DFT results

Within r2SCAN + SOC, BaNbF7 (Pa-3) is found to have a r2SCAN gap with the coupling of 5.62 eV.